Computed values

Compound  Symmetry  System  Method  Volume [Å³/atom]
K5AuO2At2  Pbam, orthorhombic  -  r2SCAN+rVV10  28.0
TiRh2Al3  P4/mmm, tetragonal  -0.75% biaxial strain parallel to (001)  DFT (PBEsol)  14.0